First-principles data

Q: What does DFT-HSE06 give for Rb2Hg3Se4 (Ibam)?
A: The electronic permittivity is 5.44, the refractive index is 2.33, the birefringence is 0.215, the reflectance below the gap is 0.160 and the electronic polarisability is 38.8 Å³ per formula unit.

Task: estimate the PBEsol+U result for pyrochlore F$_{6}$Hg$_{2}$Mn$_{2}$S (remark: has imaginary modes).
Answer: electronic permittivity 3.92, ionic permittivity 20.0, refractive index 1.98, birefringence 0.000, reflectance below the gap 0.108 and electronic polarisability 19.5 Å³ per formula unit

Task: estimate the DFT-HSE06 result for CaNa$_{2}$O$_{12}$P$_{4}$ (P4/nbm).
Answer: electronic permittivity 2.45, refractive index 1.56, birefringence 0.043, reflectance below the gap 0.048 and electronic polarisability 17.9 Å³ per formula unit

Task: estimate the DFT-HSE06 result for AlScSe3 (Ama2, orthorhombic).
Answer: electronic permittivity 5.60, refractive index 2.37, birefringence 0.384, reflectance below the gap 0.165 and electronic polarisability 19.1 Å³ per formula unit

Task: estimate the DFT-HSE06 result for CaFeO$_{14}$P$_{4}$V (P1).
Answer: electronic permittivity 2.90, refractive index 1.70, birefringence 0.062, reflectance below the gap 0.067 and electronic polarisability 24.3 Å³ per formula unit

Task: estimate the DFT-HSE06 result for celestine (SrSO4) (Pnma).
Answer: electronic permittivity 2.62, refractive index 1.62, birefringence 0.011, reflectance below the gap 0.056 and electronic polarisability 6.45 Å³ per formula unit
When SrSO4 (Pnma) is measured, the refractive index is 1.62 (celestite, at 589 nm) and the size of the birefringence is 0.009 (celestite, single crystal, at 589 nm).

Q: What does r2SCAN+U and HSE06 give for Ca$_{3}$MgMnO$_{6}$ (R-3c)?
A: The electronic permittivity is 3.98, the ionic permittivity is 9.74, the refractive index is 1.99, the birefringence is 0.037, the reflectance below the gap is 0.110 and the electronic polarisability is 15.1 Å³ per formula unit.

Q: What does r2SCAN+U and HSE06 give for CoW(PO4)2 (P21/m)?
A: The electronic permittivity is 3.31, the ionic permittivity is 3.90, the refractive index is 1.82, the birefringence is 0.074, the reflectance below the gap is 0.085 and the electronic polarisability is 14.8 Å³ per formula unit.